DFT results

Crystal, Symmetry, Case, Functional, Remark, Result, measured
CaAu3Ge, "P4/nmm, no. 129", -, DFT-r2SCAN, -, volume 20.9 Å^3/atom, -
KBiF4, "P4/mmm, no. 123", -, DFT-r2SCAN, -, volume 16.4 Å^3/atom, -
β-K2SO4-type thallium(I) selenate, -, -, DFT-HSE06, -, "theoretical smallest direct band-gap energy Eg,dir 4.80 eV; theoretical SOC-corrected band gap 4.55 eV; ρ 6.45 g/cm3; energy relative to competing phases -76 meV per atom", density = 6.875 g/cm³
Ti2CrFe4Be, P4/mmm, -, DFT-r2SCAN, -, phonon-limited resistivity at room temperature along the most conductive direction (r2SCAN) 27.37 μΩ-cm; ρ_max/ρ_min over crystal directions in r2SCAN 1.2; ρph(77 K) from Ziman's formula with r2SCAN 2.52 μΩ-cm; phonon-limited (1/ρ)(dρ/dT) at room temperature from r2SCAN 0.407 % per K; Drude momentum relaxation time at room temperature calculated with r²SCAN 49.9 fs; ħω_p (r²SCAN) 1.84 eV, -
bcc niobium metal, -, -, DFT-PBEsol, -, K0 184 GPa, "bulk modulus = 170 GPa (polycrystal, 293 K)"
Ba2Sr2As2Te, R-3m, -, r2SCAN+rVV10, -, ρ 4.51 g/cm3; E_coh 3.98 eV/atom, -
Ga8Al2As3PSb6, "P1, no. 1", -, DFT-PBE, -, volume 27.0 Å^3/atom, -
Ge3Si, P-4m2, "+3% biaxial strain in the (001) plane, other dimensions held", DFT-r2SCAN, -, E_strain 21.43 meV per atom; average in-plane stress (tensile positive) 4.953 GPa, -
xenotime-type scandium orthophosphate, -, -, PET-OMAD-S (machine-learned potential), -, K0 158 GPa, -
Ag2CuSn, "Pmn21, no. 31", "(100) surface plane, 9.2 Å thick layer", DFT (LDA), -, E_vac − EF 4.83 eV, -
LaAl, "Cmcm, no. 63", -, r2SCAN+rVV10, -, magnetic moment per atom 0.00 μ_B/atom, -
Li2CdSiO4, I-42m, -, DFT-r2SCAN, -, shear modulus 44 GPa; Young's modulus 113 GPa, -
Au6Cd7F2, Immm, -, r2SCAN+rVV10, -, ΔEf -0.61 eV/atom, -
MnNpF6, "I4/m, no. 87", -, r2SCAN+U, -, magnetic moment per atom 1.00 μ_B/atom, -
MgAgAs, "F-43m, no. 216", -, DFT (LDA), -, ΔEf -0.25 eV/atom, -
hcp magnesium metal, -, -, AM05, -, density of states N(E) averaged over approximately EF ± 0.2 eV 0.374 states/eV per atom; average electron speed at the Fermi level 10.27 10⁵ m/s, -
ScInN2, "P3m1, no. 156", -, WC, doubtful, hole effective mass (harmonic mean over directions) 0.576 mₑ, -
elemental rubidium (Rb), "Im-3m, no. 229", -, DFT-PBEsol, -, density of states N(E) averaged over approximately EF ± 0.2 eV 0.892 states/eV per atom; average electron speed at the Fermi level 7.290 10⁵ m/s; elastic stiffness coefficient c11 3.20 GPa; elastic stiffness coefficient c12 2.87 GPa; elastic stiffness coefficient c44 2.25 GPa, "C11 = 2.96 GPa (single crystal, 298 K), C12 = 2.44 GPa (single crystal, 298 K), C44 = 1.71 GPa (cubic, single crystal, 170 K)"
NaNCO, "R3m, no. 160", -, DFT-PBEsol, -, CBM effective mass 0.65 mₑ, -
NaBaMnRuO6, "F-43m, no. 216", -, DFT-r2SCAN, -, ρ 5.95 g/cm3; E_coh 4.86 eV/atom; density of states at the Fermi level 0.16 per eV per atom, -
LuScS2, "P63/mmc, no. 194", -, DFT-r2SCAN, -, magnetic moment per atom 0.00 μ_B/atom, -
Cs2Nb3Tc3S6, "Pm, no. 6", -, r2SCAN+rVV10, -, theoretical band gap Eg 0.44 eV, -
potassium tetrabromopalladate (K2PdBr4), "P4/mmm, no. 123", -, r2SCAN+rVV10, -, ρ 3.68 g/cm3; energy relative to competing phases -18 meV per atom; E_coh 3.07 eV/atom, density = 3.559 g/cm³
NeFeF3, "Pm-3m, no. 221", -, r2SCAN+U, -, magnetic moment per atom 0.00 μ_B/atom, -